Simulation summary

LAK predicts that the yttrium scandium aluminum nitride YScAlN₃ (P3m1, trigonal) (uniaxial strain ε = +0.8% along [11̄00]) has a volume of 12 Å³/atom.
r2SCAN+rVV10 predicts that I4/mmm In(001) on Fm-3m Co2MnSi(110), fit 2 has a work of separation of 1.97 J/m², a shortest distance across of 2.56 Å and a contact potential of -0.720 eV.